DFT results

| crystal | symmetry | functional | mean linear thermal expansion at 300 K by r2SCAN+U [10⁻⁶/K] | mean linear thermal expansion from 300 to 1000 K by r2SCAN+U [10⁻⁶/K] | mean Grüneisen parameter at 300 K by r2SCAN+U | thermal pressure coefficient at 300 K by r2SCAN+U [MPa/K] |
|---|---|---|---|---|---|---|
| CaCrO3 | Pnma | r²SCAN+U, quasi-harmonic to first order | 9.4 | 11.1 | 1.758 | 5.34 |